DFT results

RbLiPuCl5 (space group C2/c) by r²SCAN+rVV10 => formation energy per atom -2.33 eV atom⁻¹
KTbP4O12 (space group P21) by r2SCAN (remark: signs depend on the cell's orientation) => electronic term of the EO tensor element r43 -0.14 pm/V, electronic term of the EO tensor element r32 -0.14 pm/V, electronic term of the EO tensor element r22 0.17 pm/V, electronic term of the EO tensor element r41 0.05 pm/V, electronic term of the EO tensor element r12 -0.06 pm/V, electronic term of the EO tensor element r52 0.05 pm/V
Ni(111)/Ca-ended CaSnO3(010) by r²SCAN+rVV10 => interfacial separation 2.19 Å
InTa6Cl18 (space group R-3) by r2SCAN => Ta quadrupolar coupling magnitude 993 MHz, highest ν_NQR(Ta) 213 MHz
amorphous Ti0.9Zr0.1O2 on 4H-SiC by dielectric-dependent PBE0 (remark: a learned potential made the glass) => calculated insulator band gap 4.836 eV
chalcopyrite MgSnSb2 by r²SCAN+rVV10 => isochoric specific heat capacity (298 K) 0.245 kJ/(kg K)
Na2Cu5Si4O14 (space group P-1) by r²SCAN+U (remark: with a line 85% as strong at 930 cm⁻¹) => phonon frequency with the largest IR intensity 894 cm⁻¹
strontium ruthenium oxide Sr2Ru2O7 (space group Cmc2_1) by r2SCAN => density 5.74 g/cm^3, energy above the convex hull of competing phases 28 meV atom⁻¹, crystal binding energy relative to isolated atoms 5.22 eV atom⁻¹
LiCe3S6 (space group Cmc21) by r2SCAN => CBM effective mass 48.00 m₀
Ra3TeSe2 (space group P-3m1) by HSE06 => calculated bandgap energy 2.66 eV
BaCu2AlSe4 (space group I222) by r²SCAN+rVV10 => Cu quadrupolar coupling magnitude 15.1 MHz, highest ν_NQR(Cu) 8.12 MHz, electric field gradient Vzz at Al 0.14 ×10²¹ V/m², asymmetry parameter η of the Al EFG tensor 0.52, Al quadrupolar coupling magnitude 0.493 MHz, highest ν_NQR(Al) 0.141 MHz
silver cadmium vanadium telluride Ag2CdVTe4 (space group I-42m), uniaxial strain ∥ [001]: -1% by PBEsol => lowest optical phonon frequency at Γ (imaginary shown as negative) 29.56 cm⁻¹
Mo2TiSi3 (space group Amm2) by PBEsol => average DOS within approximately ±0.2 eV of the Fermi level 0.162 states/eV per atom
MgScHfFe (space group P4mm) by r2SCAN => average DOS within approximately ±0.4 eV of the Fermi level 0.710 states/eV per atom
ZrV (space group P4/nmm) by PBEsol => average volume per atom 17.5 Å3/atom
La-Ni-Zn compound La3Ni2Zn (space group P2_1/c) by r2SCAN => ρλ product along the least favorable axis 35.5 ×10⁻¹⁶ Ω m²
Ni-Ir-Ga compound NiIr4Ga5 (space group P4/mmm), 193Ir Mössbauer resonance by r2SCAN => average isomer shift relative to Ir metal -1.17 mm/s
yttrium silver phosphide YAgP2 (space group P4/nmm) by r2SCAN => ρλ product along the least favorable axis 401 ×10⁻¹⁶ Ω m²
Cs3Pb4F12 (space group Im-3m) by r2SCAN => unscreened free-carrier plasma energy ħω_p 1.99 eV, lowest-energy plasmon 1.20 eV, onset of interband transitions 5.03 eV, optical transparency window width ΔE above the plasmon 3.83 eV, solar absorptance at zero transmittance 81 %, daylight transmission at 10 nm thickness 99 %
NaMg2(SeO3)2(OH) (space group Pnma) by r2SCAN => frequency ω of the strongest infrared-active mode 719 cm⁻¹, integrated IR intensity (strongest peak) 1082 km/mol, total infrared intensity 5691 km/mol, highest polar LO phonon frequency 3804 cm⁻¹
La2IrO5 (space group I4/m), (210) surface, ending in LaO over IrO3 by r2SCAN => calculated surface band gap 0.00 eV
amorphous Se-As (27 at.% As, balance Se) by r²SCAN with HSE06's shift (remark: a learned potential made the glass; this method failed a lab check: Tauc gap, between like materials) => calculated optical band gap Eg from the Tauc plot 1.56 eV
NiCu (space group Pmmn) by r2SCAN => imaginary dielectric function ε2 (interband only) at 3 eV 10, imaginary dielectric function ε2 (interband only) at 5 eV 5.3
Sc-Co-Ni compound Sc5CoNi4 (space group P4/mmm) by r2SCAN => 3d orbital population per Sc atom (occupied states) 2.0, EF-referenced center of mass of the occupied Sc 3d partial DOS -2.14 eV, 3d orbital population per Co atom (occupied states) 7.9, EF-referenced center of mass of the occupied Co 3d partial DOS -1.94 eV, 3d orbital population per Ni atom (occupied states) 8.9, EF-referenced center of mass of the occupied Ni 3d partial DOS -2.12 eV
Sc-Mg-Rh-Ga compound ScMgRhGa (space group F-43m) by r2SCAN => shear modulus μ 39.9 GPa, E 106 GPa, Poisson ratio (ν) 0.33, density 6.00 g/cm^3, B 105 GPa, universal anisotropy 1.9
CaHfIr2 (space group P4/mmm) by r2SCAN => N(EF) 0.29 per eV per atom
VAt2 (space group P-3m1) by r²SCAN+rVV10 => electron effective mass in the ab plane 1.4 m₀, c-axis electron effective mass 11 m₀
Mg-Hf-Zn-Sn compound MgHfZnSn (space group Pmmm) by r2SCAN => elastic constant C11 167 GPa, elastic constant C12 71.3 GPa, elastic constant C13 53.9 GPa, elastic constant C22 156 GPa, elastic constant C23 40.6 GPa, elastic constant C33 147 GPa
Ba-Zn-Ga compound Ba2ZnGa3 (space group Fmmm) by r2SCAN => imaginary dielectric function ε2 (interband only) at 0.5 eV 31, imaginary dielectric function ε2 (interband only) at 0.75 eV 32, imaginary dielectric function ε2 (interband only) at 1 eV 32, imaginary dielectric function ε2 (interband only) at 1.25 eV 22, imaginary dielectric function ε2 (interband only) at 1.5 eV 17, imaginary dielectric function ε2 (interband only) at 2 eV 6.5
cadmium copper magnesium oxide CdCuMg2O4 (space group Pmm2) by r²SCAN+rVV10 => density 5.043 g/cm^3, nearest-neighbor distance averaged over all atoms 2.007 Å, a 5.470 Å, cell parameter along the b axis 5.476 Å, c 3.172 Å, average Cu-site bond length (4 nearest neighbors) 1.933 Å
Ba-Zn-In compound Ba5ZnIn2 (space group Pbam) by r2SCAN => net magnetic moment μ 0.00 μ_B/atom
Mn(SCN)2 (space group C2/m) by r²SCAN+rVV10 (remark: without LO-TO splitting) => highest phonon wavenumber at q = 0 (without LO–TO splitting) 2142 cm⁻¹